Calculated properties

Q: What does r2SCAN+D3 give for SmBiW₂O₉ [Pnma, orthorhombic] (remark: 4f levels left out)?
A: The calculated Eg^dir is 3.67 eV.

Q: What does r2SCAN+rVV10 give for RbBaNpS₄ [I4mm, tetragonal]?
A: The calculated Eg^dir is 0.96 eV.

Q: What does HSE06 give for YGaTe₂ [P2₁/m, monoclinic]?
A: The calculated Eg^dir is 1.36 eV.

Q: What does HSE06 give for Ge3Si [P-4m2]?
A: The calculated Eg^dir is 1.18 eV, the calculated band gap including spin-orbit coupling is 0.81 eV, the ρ is 4.61 g/cm3 and the formation energy ΔEcp relative to the most competing phases is 11 meV per atom.

Q: What does HSE06 give for Ac₂FeNpO₈ [P1̄, triclinic]?
A: The calculated Eg^dir is 2.29 eV and the calculated band gap including spin-orbit coupling is 2.13 eV.

Q: What does r2SCAN give for VSbO4 [C2/c]?
A: The calculated Eg^dir is 2.32 eV.

Q: What does CAM-B3LYP give for β-Ga2O3 [C2/m] (on the r2SCAN structure)?
A: The calculated Eg^dir is 7.38 eV.
Experiment gives Ga2O3 (C2/m) a smallest direct gap of 4.9 eV (β, ARPES).

Q: What does r2SCAN+rVV10 give for TiTeSe₄ [C2/m, monoclinic]?
A: The calculated Eg^dir is 0.29 eV and the calculated band gap including spin-orbit coupling is 0.13 eV.